DFT results

[GGA-PBEsol] Ga2PAs (P-4m2): cell volume V = 174.3 Å³, number of atoms in the cell = 8
[GFN1-xTB (tight binding)] AlGa2PAs2 (I-4m2): unit-cell volume (12 atoms) = 272.0 Å³
[r²SCAN] La2NiSn6 intermetallic (Amm2): cell volume = 481.0 Å³, number of atoms in the cell = 18, volume per atom = 26.72 Å³
[RPBE] copper gallium tungsten oxide (CuGaW2O8) (P2): unit cell volume = 138.4 Å³, number of atoms in the cell = 12